Task: estimate the SevenNet-0+D3(BJ) (machine-learned potential) result for Hf₂PbBaO₆ (Imm2).
Answer: volume of the unit cell (Z = 2) 289.4 Å³

Task: estimate the GGA-PBE result for MoCr (Pm3̄m) (remark: doubtful).
Answer: volume of the unit cell (Z = 1) 27.44 Å³ and volume per atom 13.72 Å³

Q: What does r²SCAN give for Al₂Os₂Lu₃Dy₅ (F4̄3m)?
A: The volume of the unit cell (96 atoms) is 2364 Å³.

Q: What does Stillinger-Weber (force field) give for Zn5S2Se2Te (R3m)?
A: The volume of the unit cell (hexagonal axes) is 690.9 Å³ and the number of atoms in the cell is 30.

Task: estimate the r2SCAN-L result for CoAu5 (Cmmm) (remark: not the ground state).
Answer: volume of the unit cell (12 atoms) 206.5 Å³ and volume per atom 17.21 Å³

Task: estimate the GGA-PBE result for Ga₂Os (Fddd).
Answer: volume of the unit cell 349.4 Å³, number of formula units Z 8 and volume per atom 14.56 Å³

Q: What does r²SCAN give for Pd₅NiP (P4/mmm)?
A: The volume of the unit cell is 102.0 Å³ and the number of formula units Z is 1.

Q: What does r2SCAN+rVV10 give for CuRuMo (I4mm)?
A: The volume of the unit cell (Z = 2) is 81.60 Å³.

Task: estimate the MACE-MPA-0 (machine-learned potential) result for ZrSiC₂ (P6₃mc).
Answer: volume of the unit cell (8 atoms) 106.6 Å³

Task: estimate the GGA-PBE result for IrRu₂ (P3̄m1).
Answer: volume of the unit cell 42.12 Å³, number of atoms in the cell 3 and volume per atom 14.04 Å³

Task: estimate the r²SCAN result for In₄PdMg (I4/mcm).
Answer: volume of the unit cell (24 atoms) 533.8 Å³

Q: What does r²SCAN give for CoErC₂ (Amm2)?
A: The volume of the unit cell is 92.48 Å³, the number of formula units Z is 2 and the volume per atom is 11.56 Å³.

Q: What does MACE-MPA-0 (machine-learned potential) give for Al₃NiPt₂Hf₃ (P6̄2m)?
A: The volume of the unit cell is 153.1 Å³, the number of atoms in the cell is 9 and the volume per atom is 17.01 Å³.

Task: estimate the r²SCAN result for ZnPt₂Sc₄ (R3̄m).
Answer: volume of the unit cell (hexagonal axes) 412.9 Å³ and number of formula units Z 3

Q: What does SCAN give for Cd₂AgRh (Fm3̄m)?
A: The volume of the unit cell is 274.1 Å³, the number of atoms in the cell is 16 and the volume per atom is 17.13 Å³.

Q: What does SevenNet-l3i5 (machine-learned potential) give for ZnCuSrBa (R3m)?
A: The volume of the unit cell (hexagonal axes) is 446.5 Å³ and the number of formula units Z is 3.

Task: estimate the GGA-PBE result for D022-Ga₃Ti (I4/mmm).
Answer: volume of the unit cell 127.5 Å³ and number of formula units Z 2

Task: estimate the DFT-LDA result for AgMoZr₂ (P4/mmm).
Answer: volume of the unit cell (4 atoms) 73.34 Å³

Task: estimate the r²SCAN result for zinc-blende AgBr.
Answer: volume of the unit cell (8 atoms) 243.2 Å³

Q: What does MACE-MPA-0 (machine-learned potential) give for La2BiSbO4Te2 (Amm2)?
A: The volume of the unit cell (20 atoms) is 421.0 Å³ and the volume per atom is 21.05 Å³.

Task: estimate the r2SCAN+rVV10 result for Hg₉Sr₃TeS₁₁ (P1).
Answer: volume of the unit cell (24 atoms) 626.6 Å³

Q: What does r²SCAN give for TiW2 (I4/mmm)?
A: The volume of the unit cell is 95.58 Å³ and the number of formula units Z is 2.

Q: What does r²SCAN give for ZnCd₃O₄ (P6̄m2)?
A: The volume of the unit cell is 116.9 Å³, the number of atoms in the cell is 8 and the volume per atom is 14.61 Å³.

Task: estimate the GGA-PBEsol result for V₃SiO (Cmcm).
Answer: volume of the unit cell (20 atoms) 222.6 Å³

Q: What does rigid-ion Morse (force field) give for Fe₃CrO₆ (R3)?
A: The volume of the unit cell (hexagonal axes, Z = 3) is 287.6 Å³.

Q: What does HSE give for AuNaF₂ (P6₂22)?
A: The volume of the unit cell (Z = 3) is 295.4 Å³.

Task: estimate the PET-MAD-S 1.6+D3(BJ) (machine-learned potential) result for PdFr₂Br₆ (Fm3̄m).
Answer: volume of the unit cell 1207 Å³ and number of atoms in the cell 36

Q: What does HSE06+D3 give for C₅H₈Se₃ (C2/c)?
A: The volume of the unit cell (64 atoms) is 864.3 Å³ and the volume per atom is 13.51 Å³.

Task: estimate the r²SCAN result for CuPt-ordered In2PAs (R3m).
Answer: volume of the unit cell (hexagonal axes) 325.2 Å³ and number of formula units Z 3

Q: What does DFT-LDA give for Ga₂MgTe₄ (P4̄2m)?
A: The volume of the unit cell (7 atoms) is 211.6 Å³.

Q: What does r²SCAN give for Y8Ni2S (C2/m)?
A: The volume of the unit cell is 594.0 Å³, the number of atoms in the cell is 22 and the volume per atom is 27.00 Å³.

Task: estimate the optB88-vdW result for RuSi₂ (Fm3̄m).
Answer: volume of the unit cell (Z = 4) 186.5 Å³